Simulation summary

Q: What does HSE06+BSE give for 2H-PbI2?
A: The n(589 nm) with excitonic effects is 2.963.
When it is measured, the refractive index is 2.7.

Task: estimate the HSE06+BSE result for SnCaO3 in R-3, #148 (biaxially strained by +2% in the (0001) plane).
Answer: n(589 nm) with excitonic effects 2.047

Task: estimate the HSE06+BSE result for Th4N4BrCl3 in I4mm, #107.
Answer: n(589 nm) with excitonic effects 2.419

Task: estimate the HSE06+BSE result for irarsite (IrAsS) in P213, #198.
Answer: n(589 nm) with excitonic effects 4.066

Q: What does HSE06+BSE give for IrCaNaH6 in P4/nmm, #129 (biaxially strained by -0.8% in the (001) plane)?
A: The n(589 nm) with excitonic effects is 2.132.

Q: What does HSE06+BSE give for LuYO3 in R32, #155 (cell parameters taken from YScO3)?
A: The n(589 nm) with excitonic effects is 2.070.

Q: What does G0W0+BSE give for Pb2GeF8 in C2/m, #12?
A: The n(589 nm) with excitonic effects is 1.724.